At the r²SCAN level, SnRhRbO4 (space group P21/m) shows a conventional cell volume (Z = 2) of 223.7 Å³.